| Crystal | Symmetry | Functional | Cell volume V [Å³] | Number of formula units Z |
|---|---|---|---|---|
| tetragonal MnRhZnAl<sub>2</sub> | I4mm | r²SCAN | 136.9 | 2 |